formula & space group & case & functional & remark & result & observed \\
\hline
SnS$_2$ (tin disulfide) & - & ultrathin sheet, under an in-plane biaxial strain of +1% & PET-OMat-S (machine-learned potential) & - & ΔE vs. the undeformed cell 2.057 meV/atom; average in-plane stress σ$_{2D}$ (+ tensile, − compressive) 0.815 N/m & - \\
triclinic Ba$_2$MnAs$_2$O$_8$ & P-1, #2 & - & r2SCAN+U & - & As 4p PDOS per atom integrated over occupied states 1.2; VBM-referenced center of mass of the occupied As 4p partial DOS -5.72 eV; O 2p PDOS per atom integrated over occupied states 5.1; VBM-referenced center of mass of the occupied O 2p partial DOS -3.44 eV & - \\
scheelite-type potassium periodate & - & $\mathrm{V_{O}}$ center & DD-RSH-CAM & further charges may be stable & ε(+1/0) − E$_v$ 2.69 eV; E$_c$ − ε(+1/0) 4.81 eV & - \\
tetragonal SnIn$_3$ & I4/mmm, #139 & - & r²SCAN & - & plasma energy ħω_p 9.34 eV; root-mean-square Fermi velocity 13.8 ×10⁵ m/s; ρλ 8.19 ×10⁻¹⁶ Ω m²; minimum unscreened plasma frequency 8.97 eV; largest principal plasma frequency 10.04 eV; electrical resistivity times electron mean free path (ρ·λ) for transport along the best axis 7.25 ×10⁻¹⁶ Ω m² & - \\
monoclinic GeIrTe & P2$_1$/c, #14 & mobile holes (h⁺) & HSE06 with spin–orbit coupling & - & (S²σ/τ)_max at room temperature subject to abs(S) ≥ 100 μV/K 16 ×10¹⁰ W/(m K² s) & - \\
trigonal HfPoS & P3m1, #156 & - & r2SCAN+rVV10 & - & nearest-neighbour bond length d(Hf–S) 2.54 Å; nearest-neighbour bond length d(Hf–Po) 2.97 Å & - \\
orthorhombic NdPS & Pnma, #62 & $\mathrm{Br_{S}}$ center, 4c position, (x, y, z) = (0.48, 0.25, 0.69), growth chemical potentials minimizing the defect's E$_{form}$ & r2SCAN with HSE06 band edges & - & defect formation energy at the valence band maximum (q = +1) -0.56 eV; defect formation energy at the valence band maximum (q = 0) 0.18 eV & - \\
Co2PtNb4Se12 & C2/m & - & r2SCAN+rVV10 & - & occupied Se 4p band center relative to the Fermi level -3.37 eV & - \\
tetragonal Zn$_4$Pd$_{15}$Cr & P4/mmm, #123 & - & r²SCAN & - & formation energy from the elements -0.29 eV per atom & - \\
tetragonal ZnRhZr$_2$ & P4/mmm, #123 & - & r²SCAN & - & width of the energy range where the principal components of Re ε differ in sign 0.00 eV; average interband ε₂ between 800 and 2500 nm 32 & - \\
orthorhombic CoZrMg & Cmcm, #63 & - & r²SCAN & - & C$_{44}$ 63.8 GPa; C$_{55}$ 62.1 GPa; C$_{66}$ 5.0 GPa & - \\
Nb7Ru6B8 & P6/m & - & r²SCAN & - & formation energy from the elements -0.67 eV per atom & - \\
Mg6RhAu5 & Cmmm & - & r²SCAN & - & absorptive part of the interband relative permittivity at 3 eV 5.9; absorptive part of the interband relative permittivity at 5 eV 2.7 & - \\
Sr2PtRuO6 & C2/m & - & r²SCAN & - & Sr 4d PDOS at E$_F$ (states/eV/Sr atom) 0.009; Pt 5d PDOS at E$_F$ (states/eV/Pt atom) 0.19; Ru 4d PDOS at E$_F$ (states/eV/Ru atom) 0.19; O 2p PDOS at E$_F$ (states/eV/O atom) 0.069 & - \\
MgFeNpO6 & P-31c & - & r2SCAN+U shifted to the HSE06 gap & - & refractive index perpendicular to the c axis at 589 nm 2.56; refractive index for 589 nm light polarised parallel to the c-axis 2.45 & - \\
trigonal Ru$_3$HfSc$_2$ & P-3m1, #164 & - & r²SCAN & - & unscreened Drude plasma energy 5.94 eV; minimum unscreened plasma energy over polarizations 5.83 eV; ħω of the lowest plasmon 11.57 eV; solar absorptivity of the opaque material 43 %; visible transmittance T$_{vis}$ at a film thickness of 10 nm 27 %; width of the energy range where the principal components of Re ε differ in sign 0.00 eV & - \\
chalcopyrite CdSiAs2 & I-42d & - & PBE0 & - & theoretical direct band gap 2.04 eV & band gap = 1.55 eV (chalcopyrite) \\
HfPtS4 & P-3m1 & - & HSE06+D3 & - & lowest optical phonon frequency at Γ (imaginary shown as negative) 21.60 1/cm & - \\
CdC12N2H10Br2 & P-1 & - & r2SCAN+rVV10 & - & C$_{45}$ 6.6 GPa; C$_{46}$ 5.4 GPa; C$_{56}$ -0.4 GPa & - \\
monoclinic Fe$_2$CaSi$_4$O$_{12}$ & C2, #5 & - & r2SCAN+U & without LO-TO splitting & maximum zone-center phonon frequency (no LO-TO splitting) 1054 1/cm & - \\
FrCsPb2F6 & Fm-3m & - & PET-MAD-S 1.6 (machine-learned potential) & without LO-TO splitting & maximum zone-center phonon frequency (no LO-TO splitting) 454 1/cm & - \\
cubic AgI (silver iodide) & F-43m, #216 & - & r2SCAN+rVV10 & - & C$_{11}$ 34.9 GPa; C$_{12}$ 30.8 GPa; C$_{44}$ 6.5 GPa & - \\
hexagonal Al$_6$CoSi$_2$ & P-62m, #189 & (0001) facet, terminated by Al$_3$Si$_2$ over CoAl$_3$ and, on the other side, terminated by CoAl$_3$ over Al$_3$Si$_2$ & r²SCAN & - & mean surface excess energy per unit area 1.41 J m⁻²; average of the principal surface stresses (mean of both faces, tension positive) 0.5 N/m & - \\
spinel Co3Se4 & Fd-3m & at 300 K & r²SCAN & - & lattice contribution to the thermal conductivity 17 W/(m·K); isotopically pure κ$_{ph}$ 18 W/(m·K); lattice thermal conductivity at a grain size of 100 nm 8.5 W/(m·K); phonon thermal diffusivity 7.8 mm²/s; C$_V$/V 2.15 MJ/(m³ K); anharmonic phonon linewidth as a percentage of phonon frequency (weighted by heat capacity) 0.36 & - \\